Formula	Symmetry	Case	Theory	Energy in PBEsol above the mixture of its competing phases [meV per atom]
Ba23Sr6ZnO30	P1	compare: mixture	PBEsol against the same mixture relaxed again	32